{"formula": "monoclinic NaNiTc2O8", "sg": "C2/m", "xc": "r2SCAN meta-GGA", "Curie point T_c [K]": 142, "MFA critical temperature T_c [K]": 248, "asymptotic Curie temperature [K]": 248, "bandwidth of the spin-wave dispersion [meV]": 223}
{"formula": "MoMnPt6", "sg": "P4/mmm", "xc": "r2SCAN meta-GGA", "net spin moment [μB/atom]": 0.7}